DFT results

formula	space group	functional	remark	result
Hf2Ti2VN5	I4/mmm, tetragonal	MACE-MPA-0 (machine-learned potential)	-	conventional cell volume 209.2 Å³; number of formula units Z 2
Cs2MoOI5	I4mm, tetragonal	HSE06	not the ground state	volume of the conventional unit cell 798.1 Å³; number of atoms in the cell 18
IrNiSn4	R-3m	HSE12s	-	unit-cell volume (hexagonal axes, 18 atoms) 368.9 Å³; volume per atom 20.49 Å³
Mg(OH)Cl	R3m, rhombohedral	rev-vdW-DF2	-	cell volume (hexagonal axes, Z = 3) 154.1 Å³
rock-salt PbTe	Fm-3m	PET-OMAD-S (machine-learned potential)	-	unit cell volume 267.1 Å³; number of atoms in the cell 8
GdSc2ZnN	P4/mmm, tetragonal	PBEsol	-	unit-cell volume (Z = 1) 90.90 Å³; volume per atom 18.18 Å³
Be2BCN	P63/mmc, hexagonal	HSE06	-	volume of the conventional unit cell (Z = 2) 67.80 Å³
Zn2Hg2Se3S	Pm, monoclinic	HSE06	-	volume of the unit cell 202.1 Å³; number of formula units Z 1; volume per atom 25.27 Å³
Lu2TeO6	P42/mnm, tetragonal	r2SCAN+rVV10	-	conventional cell volume 232.7 Å³; number of formula units Z 2
MnFe	Pm-3m, cubic	PET-OMat-S (machine-learned potential)	-	cell volume (2 atoms) 22.17 Å³; volume per atom 11.09 Å³
TaMo2B2	P4/mbm, tetragonal	TM	-	volume of the conventional unit cell 117.2 Å³; number of formula units Z 2; volume per atom 11.72 Å³
SrPt2In2	I4/mmm, tetragonal	PBEsol	-	unit cell volume (10 atoms) 226.3 Å³; volume per atom 22.63 Å³
beta-cristobalite SiO2	I-42d	MACE-MPA-0 (machine-learned potential)	-	volume of the conventional unit cell (12 atoms) 189.5 Å³; volume per atom 15.80 Å³
CsAu3P6	P2/m, monoclinic	r2SCAN	-	volume of the unit cell (10 atoms) 247.2 Å³; volume per atom 24.72 Å³
Mg2ZrNi	Cmcm, orthorhombic	r2SCAN	-	volume of the conventional unit cell (16 atoms) 311.7 Å³
delafossite CuInO2	R-3m	HSE06	-	volume of the unit cell (hexagonal axes, Z = 3) 164.6 Å³
Mn6AlSnC2	P4/mmm	PBEsol	-	unit cell volume 109.9 Å³; number of formula units Z 1
KAc5Bi4S2	P-3m1	optB86b-vdW	-	volume of the unit cell 440.5 Å³; number of formula units Z 1; volume per atom 36.71 Å³
Na4In3AsS8	R-3m, rhombohedral	r2SCAN	-	volume of the conventional unit cell (hexagonal axes, 48 atoms) 997.9 Å³
ThIrAl	P-62m, hexagonal	r2SCAN	-	unit-cell volume (9 atoms) 185.8 Å³
LiMoO2	C2/c, monoclinic	r2SCAN	-	volume of the unit cell (16 atoms) 145.9 Å³; volume per atom 9.120 Å³
Na3SbAs2Br2	Fmm2	PBEsol	-	cell volume V (Z = 4) 821.1 Å³
ScBiTi2O6	R3	MACE-MPA-0 (machine-learned potential)	-	unit-cell volume (hexagonal axes, Z = 3) 361.9 Å³
CuPt-ordered Ga2PAs	R3m, rhombohedral	LDA	-	unit cell volume (hexagonal axes) 251.2 Å³; number of formula units Z 3
YAgS2	P2/m, monoclinic	HSE06	-	unit-cell volume 188.0 Å³; number of atoms in the cell 8; volume per atom 23.50 Å³
Hf2ZrB6	P6/mmm, hexagonal	r2SCAN	-	unit-cell volume 90.09 Å³; number of formula units Z 1
As8O11	P1, triclinic	r2SCAN	-	unit cell volume (Z = 1) 329.8 Å³
Sc4PtCu2Ga	R-3m, rhombohedral	HSE12s	-	unit cell volume (hexagonal axes, 24 atoms) 430.7 Å³; volume per atom 17.94 Å³
KScHf2O6	P4/mmm	MACE-MPA-0+D3(BJ) (machine-learned potential)	-	unit-cell volume 132.7 Å³; number of atoms in the cell 10; volume per atom 13.27 Å³
Cu2Ta4O11	C2/c, monoclinic	PBEsol	-	volume of the conventional unit cell 831.0 Å³; number of formula units Z 4
ilmenite-type LiNbO3	-	MACE-MPA-0 (machine-learned potential)	-	unit-cell volume (hexagonal axes, 30 atoms) 352.4 Å³
Co3NiSi8	C2/m, monoclinic	GFN1-xTB (tight binding)	-	volume of the unit cell (24 atoms) 333.5 Å³